SevenNet-l3i5 (machine-learned potential) gives TiTaNbSi₃ (I4mm) a volume of the unit cell of 205.6 Å³ and a number of formula units Z of 2.
r2SCAN+U predicts that CaV3O7 (Pnma) has a volume of the unit cell of 573.8 Å³, a number of atoms in the cell of 44 and a volume per atom of 13.04 Å³.
HSE06 predicts that CsPO₂ (P3₁21) has a volume of the unit cell (12 atoms) of 293.6 Å³.
r2SCAN predicts that AlF3 (Cmmm) has a volume of the unit cell of 199.5 Å³ and a number of formula units Z of 4.
PBEsol predicts that Sr₂MnZnO₂S₂ (P3m1) has a volume of the unit cell (8 atoms) of 152.9 Å³.
r2SCAN predicts that Ag2ZnSnTe4 (I-42m) has a volume of the unit cell (Z = 2) of 515.1 Å³.
PBEsol predicts that Na₂BiInTe₄ (P2/m) has a volume of the unit cell (Z = 1) of 247.1 Å³ and a volume per atom of 30.89 Å³.
PET-OMat-S+D3(BJ) (machine-learned potential) gives P₂Se₃ (C2/m) a volume of the unit cell of 428.2 Å³ and a number of formula units Z of 4.
r2SCAN gives La₂YAg (P4mm) a volume of the unit cell of 125.0 Å³, a number of atoms in the cell of 4 and a volume per atom of 31.25 Å³.
PBEsol predicts that PtCuGaZn (F4̄3m) has a volume of the unit cell of 217.3 Å³, a number of formula units Z of 4 and a volume per atom of 13.58 Å³.
PBEsol gives Ra2CuSbF2 (P63/mmc) a volume of the unit cell (12 atoms) of 306.1 Å³.
LDA gives monoclinic NiTi a volume of the unit cell (4 atoms) of 51.54 Å³.